First-principles data

Q: What does SevenNet-0 (machine-learned potential) give for NbRu3Co2 [P-6m2]?
A: The unit cell volume is 83.22 Å³ and the number of atoms in the cell is 6.